DFT results

- tetragonal Cu₅Zn₄ in I4/mmm: r²SCAN principal EFG component Vzz at the Zn site -0.73 ×10²¹ V/m², asymmetry parameter of the electric field gradient at Zn 0.65, Zn quadrupolar coupling magnitude 2.15 MHz, frequency of the uppermost Zn NQR line 0.602 MHz
- triclinic MgVP₂O₇ in P-1: r²SCAN+U principal EFG component Vzz at the Mg site -1.80 ×10²¹ V/m², asymmetry parameter of the electric field gradient at Mg 0.49, Mg quadrupolar coupling magnitude 8.68 MHz, frequency of the uppermost Mg NQR line 2.50 MHz, principal EFG component Vzz at the V site 4.12 ×10²¹ V/m², asymmetry parameter of the electric field gradient at V 0.61
- CaSc2Zn3 in P4/mmm: r²SCAN principal EFG component Vzz at the Ca site -2.09 ×10²¹ V/m², asymmetry parameter of the electric field gradient at Ca 0.00, Ca quadrupolar coupling magnitude 2.06 MHz, frequency of the uppermost Ca NQR line 0.442 MHz, principal EFG component Vzz at the Sc site 1.14 ×10²¹ V/m², asymmetry parameter of the electric field gradient at Sc 0.00
- tetragonal CrMn₂SbN in P4/mmm: r²SCAN principal EFG component Vzz at the Cr site -3.06 ×10²¹ V/m², asymmetry parameter of the electric field gradient at Cr 0.00, Cr quadrupolar coupling magnitude 11.1 MHz, frequency of the uppermost Cr NQR line 5.54 MHz, principal EFG component Vzz at the Mn site -8.05 ×10²¹ V/m², asymmetry parameter of the electric field gradient at Mn 0.21
- Sc6As2S in C2/m: r²SCAN principal EFG component Vzz at the As site -5.55 ×10²¹ V/m², asymmetry parameter of the electric field gradient at As 0.39, As quadrupolar coupling magnitude 41.7 MHz, frequency of the uppermost As NQR line 21.4 MHz, principal EFG component Vzz at the S site -1.74 ×10²¹ V/m², asymmetry parameter of the electric field gradient at S 0.49
- orthorhombic WRh₂Cu in Pmmn: r²SCAN principal EFG component Vzz at the W site 6.85 ×10²¹ V/m², asymmetry parameter of the electric field gradient at W 0.54, principal EFG component Vzz at the Rh site -2.92 ×10²¹ V/m², asymmetry parameter of the electric field gradient at Rh 0.18, principal EFG component Vzz at the Cu site 1.90 ×10²¹ V/m², asymmetry parameter of the electric field gradient at Cu 0.22
- tetragonal LiPb₂OsO₆ in I4/m: r²SCAN principal EFG component Vzz at the Li site 0.07 ×10²¹ V/m², asymmetry parameter of the electric field gradient at Li 0.00, Li quadrupolar coupling magnitude 0.063 MHz, frequency of the uppermost Li NQR line 0.032 MHz, principal EFG component Vzz at the Pb site -10.0 ×10²¹ V/m², asymmetry parameter of the electric field gradient at Pb 0.00
- rhombohedral Sr₃Pb(CO₃)₄ in R32: r²SCAN principal EFG component Vzz at the Sr site -4.36 ×10²¹ V/m², asymmetry parameter of the electric field gradient at Sr 0.25, Sr quadrupolar coupling magnitude 32.1 MHz, frequency of the uppermost Sr NQR line 5.33 MHz, principal EFG component Vzz at the Pb site -6.85 ×10²¹ V/m², asymmetry parameter of the electric field gradient at Pb 0.00
- triclinic Li₂PbThBr₈ in P-1: r²SCAN+rVV10 principal EFG component Vzz at the Th site 18.2 ×10²¹ V/m², asymmetry parameter of the electric field gradient at Th 0.48, Th quadrupolar coupling magnitude 1371 MHz, frequency of the uppermost Th NQR line 395 MHz
- tetragonal Rb₃CrCl₇ in P4/mbm: r²SCAN+U+rVV10 principal EFG component Vzz at the Cr site -4.92 ×10²¹ V/m², asymmetry parameter of the electric field gradient at Cr 0.10, Cr quadrupolar coupling magnitude 17.9 MHz, frequency of the uppermost Cr NQR line 8.95 MHz
- hexagonal LaPtAs in P6₃/mmc: r²SCAN principal EFG component Vzz at the La site -1.30 ×10²¹ V/m², asymmetry parameter of the electric field gradient at La 0.00, La quadrupolar coupling magnitude 6.46 MHz, frequency of the uppermost La NQR line 1.38 MHz, principal EFG component Vzz at the As site -12.7 ×10²¹ V/m², asymmetry parameter of the electric field gradient at As 0.00
- Hf4SnGeN2 in P-6m2: r²SCAN principal EFG component Vzz at the N site -0.24 ×10²¹ V/m², asymmetry parameter of the electric field gradient at N 0.00, N quadrupolar coupling magnitude 0.120 MHz, frequency of the uppermost N NQR line 0.090 MHz
- tetragonal VRuAu in P4/nmm: r²SCAN principal EFG component Vzz at the V site 2.39 ×10²¹ V/m², asymmetry parameter of the electric field gradient at V 0.00, V quadrupolar coupling magnitude 3.01 MHz, frequency of the uppermost V NQR line 0.644 MHz, principal EFG component Vzz at the Ru site 2.69 ×10²¹ V/m², asymmetry parameter of the electric field gradient at Ru 0.00
- triclinic CaMn₄Si₅O₁₅ in P-1: r²SCAN+U principal EFG component Vzz at the Ca site -3.49 ×10²¹ V/m², asymmetry parameter of the electric field gradient at Ca 0.50, Ca quadrupolar coupling magnitude 3.44 MHz, frequency of the uppermost Ca NQR line 0.718 MHz
- NbRh2Pd in P4/mmm: r²SCAN principal EFG component Vzz at the Nb site -0.74 ×10²¹ V/m², asymmetry parameter of the electric field gradient at Nb 0.00, Nb quadrupolar coupling magnitude 5.75 MHz, frequency of the uppermost Nb NQR line 0.959 MHz, principal EFG component Vzz at the Rh site -4.42 ×10²¹ V/m², asymmetry parameter of the electric field gradient at Rh 0.36
- Hf2TiAgN in P4/mmm: r²SCAN principal EFG component Vzz at the Hf site -27.8 ×10²¹ V/m², asymmetry parameter of the electric field gradient at Hf 0.02, Hf quadrupolar coupling magnitude 2266 MHz, frequency of the uppermost Hf NQR line 486 MHz, principal EFG component Vzz at the Ti site -8.24 ×10²¹ V/m², asymmetry parameter of the electric field gradient at Ti 0.02
- BaYMg2Au4 in R-3m: r²SCAN principal EFG component Vzz at the Ba site -9.08 ×10²¹ V/m², asymmetry parameter of the electric field gradient at Ba 0.00, Ba quadrupolar coupling magnitude 51.8 MHz, frequency of the uppermost Ba NQR line 25.9 MHz, principal EFG component Vzz at the Y site -3.12 ×10²¹ V/m², asymmetry parameter of the electric field gradient at Y 0.00
- orthorhombic Ta₆NbIr in Cmmm: r²SCAN principal EFG component Vzz at the Nb site 9.02 ×10²¹ V/m², asymmetry parameter of the electric field gradient at Nb 0.13, Nb quadrupolar coupling magnitude 69.8 MHz, frequency of the uppermost Nb NQR line 11.6 MHz
- La4SnSe2S in Imma: r²SCAN+rVV10 principal EFG component Vzz at the Sn site -0.77 ×10²¹ V/m², asymmetry parameter of the electric field gradient at Sn 0.05, principal EFG component Vzz at the S site -1.09 ×10²¹ V/m², asymmetry parameter of the electric field gradient at S 0.58, S quadrupolar coupling magnitude 1.84 MHz, frequency of the uppermost S NQR line 0.969 MHz
- triclinic C₁₃H₁₅CdI₂N₅ in P-1: r²SCAN+rVV10 principal EFG component Vzz at the Cd site 6.06 ×10²¹ V/m², asymmetry parameter of the electric field gradient at Cd 0.94
- orthorhombic lithium manganese(II) phosphate (LiMnPO₄) in Pnma: r²SCAN+U principal EFG component Vzz at the Li site -0.064 ×10²¹ V/m², asymmetry parameter of the electric field gradient at Li 0.08, Li quadrupolar coupling magnitude 0.062 MHz, frequency of the uppermost Li NQR line 0.031 MHz, principal EFG component Vzz at the Mn site 3.66 ×10²¹ V/m², asymmetry parameter of the electric field gradient at Mn 0.34
- tetragonal GaSnS₂ in I4/mcm: r²SCAN principal EFG component Vzz at the Ga site -3.29 ×10²¹ V/m², asymmetry parameter of the electric field gradient at Ga 0.00, Ga quadrupolar coupling magnitude 13.6 MHz, frequency of the uppermost Ga NQR line 6.80 MHz, principal EFG component Vzz at the Sn site -40.3 ×10²¹ V/m², asymmetry parameter of the electric field gradient at Sn 0.00
- orthorhombic La₄NiRh₂ in Fdd2: r²SCAN principal EFG component Vzz at the Ni site -2.59 ×10²¹ V/m², asymmetry parameter of the electric field gradient at Ni 0.69, Ni quadrupolar coupling magnitude 10.1 MHz, frequency of the uppermost Ni NQR line 5.46 MHz, principal EFG component Vzz at the Rh site -5.63 ×10²¹ V/m², asymmetry parameter of the electric field gradient at Rh 0.50
- monoclinic Fe₂Ni₅Pt₅ in C2/m: r²SCAN principal EFG component Vzz at the Fe site -1.93 ×10²¹ V/m², asymmetry parameter of the electric field gradient at Fe 0.00
- monoclinic Cu₂Ag₃Au₈ in P2/m: r²SCAN principal EFG component Vzz at the Cu site -0.58 ×10²¹ V/m², asymmetry parameter of the electric field gradient at Cu 0.99, Cu quadrupolar coupling magnitude 3.09 MHz, frequency of the uppermost Cu NQR line 1.78 MHz
- trigonal EuAlTeO₆ in P312: r²SCAN principal EFG component Vzz at the O site 10.1 ×10²¹ V/m², asymmetry parameter of the electric field gradient at O 0.49, O quadrupolar coupling magnitude 6.25 MHz, frequency of the uppermost O NQR line 1.80 MHz
- Ni2In-type MnCoSi in P63/mmc: r²SCAN principal EFG component Vzz at the Mn site -2.58 ×10²¹ V/m², asymmetry parameter of the electric field gradient at Mn 0.00, Mn quadrupolar coupling magnitude 20.6 MHz, frequency of the uppermost Mn NQR line 6.17 MHz, principal EFG component Vzz at the Co site 6.58 ×10²¹ V/m², asymmetry parameter of the electric field gradient at Co 0.00
- rhombohedral Ac₆US₁₂ in R-3: r²SCAN+rVV10 principal EFG component Vzz at the Ac site -24.6 ×10²¹ V/m², asymmetry parameter of the electric field gradient at Ac 0.43, principal EFG component Vzz at the U site 20.8 ×10²¹ V/m², asymmetry parameter of the electric field gradient at U 0.00
- orthorhombic Pb₄As₂S₆ICl in Pmn2₁: r²SCAN+rVV10 principal EFG component Vzz at the I site 11.8 ×10²¹ V/m², asymmetry parameter of the electric field gradient at I 0.40, I quadrupolar coupling magnitude 196 MHz, frequency of the uppermost I NQR line 57.1 MHz, principal EFG component Vzz at the Cl site 5.92 ×10²¹ V/m², asymmetry parameter of the electric field gradient at Cl 0.20
- TiCo4Ga5 in P4/mmm: r²SCAN principal EFG component Vzz at the Ti site 3.09 ×10²¹ V/m², asymmetry parameter of the electric field gradient at Ti 0.26, Ti quadrupolar coupling magnitude 18.5 MHz, frequency of the uppermost Ti NQR line 3.93 MHz
- tetragonal Ni₅Cu₂SiB₂ in P4/mbm: r²SCAN principal EFG component Vzz at the B site -0.48 ×10²¹ V/m², asymmetry parameter of the electric field gradient at B 0.38, B quadrupolar coupling magnitude 0.475 MHz, frequency of the uppermost B NQR line 0.243 MHz
- trigonal NaTlThCl₆ in P-31c: r²SCAN+rVV10 principal EFG component Vzz at the Th site 2.02 ×10²¹ V/m², asymmetry parameter of the electric field gradient at Th 0.00, Th quadrupolar coupling magnitude 152 MHz, frequency of the uppermost Th NQR line 45.6 MHz, principal EFG component Vzz at the Cl site 2.88 ×10²¹ V/m², asymmetry parameter of the electric field gradient at Cl 0.76